First-principles data

[GGA-PBEsol] La₂MnRh₂ (Immm): volume of the unit cell = 210.3 Å³, number of formula units Z = 2